Computed values

At the r²SCAN with HSE06 band edges level, Zr on Y's site in La3YO6 (Ia-3) (in the growth that favours it most) (remark: further charges may be stable) shows a formation energy with Fermi level at valence band top (charge +1) of -3.58 eV.
According to r²SCAN with spin–orbit coupling, monoclinic BaSrSiSe4 (P2_1/m) has a r2SCAN gap with the coupling of 2.59 eV.
At the DFT-PBEsol level, trigonal Mg2CdZn3Te6 (P3m1) (+0.8% biaxial strain in the (0001) plane) shows a lowest optical phonon at the zone centre (negative if imaginary) of 20.89 cm⁻¹.
At the DFT-r2SCAN level, monoclinic Ti24N31 (C2/m) shows a formation energy of -1.6 eV per atom.
At the r²SCAN+U shifted to the HSE06 gap level, monoclinic TiVO4 (P2_1/c) shows a refractive index at 589 nm of 2.72, a birefringence at long wavelengths of 0.037, a birefringence at 589 nm of 0.039 and an onset of direct absorption at 1 per μm of 2.41 eV.
According to DFT-r2SCAN, tetragonal Sc2Ir5GaSi2 (P4/mbm) has a colour CIELAB (L*) of 77, a colour CIELAB (a*) of 1, a colour CIELAB (b*) of 7 and a colour CIELAB (C*) of 8.
According to DFT-r2SCAN, TaWC (P3m1) has an electrons per atom (filled shells, Ta 5d) of 3.9, a band centre from the Fermi level (filled shells, Ta 5d) of -3.68 eV, an electrons per atom (filled shells, W 5d) of 4.8, a band centre from the Fermi level (filled shells, W 5d) of -3.66 eV, an electrons per atom (filled shells, C 2p) of 3.3 and a band centre from the Fermi level (filled shells, C 2p) of -5.83 eV.
At the DFT-r2SCAN level, trigonal LaScZn2Ga2 (P-3m1) shows a computed band gap of 0.0 eV.
At the r²SCAN+rVV10 level, orthorhombic RbGdHgSe3 (Cmcm) shows a field gradient Vzz (Rb) of 1.20 ×10²¹ V/m², a quadrupole coupling size (Rb) of 3.86 MHz, a highest NQR line (Rb) of 1.95 MHz and a field gradient Vzz (Gd) of 7.99 ×10²¹ V/m².
At the r²SCAN+rVV10 level, Si0.61Ti0.3Nb0.09O2.045 glass (remark: a learned potential made the glass) shows an electronic dielectric constant of 2.92 and a static dielectric constant of 6.91.
According to DFT-HSE06, Sb4AlNAs4 (I-4) (+0.5% uniaxial strain along [110]) (remark: doubtful) has a computed smallest direct gap of 0.567 eV.
According to DFT-PBEsol, LiBaP (P-6m2) has a computed widest gap near the Fermi level of 0.605 eV and a computed gap between filled and empty levels of 0.605 eV.